Calculated properties

crystal; symmetry; method; result
tetragonal Li₂Cd₂Ag; P4/m, tetragonal; PBEsol; "volume of the conventional unit cell 172.7 Å³; number of atoms in the cell 10"
Mg(OH)2·H2O; C2; vdW-DF-cx; "unit cell volume 127.7 Å³; number of formula units Z 2"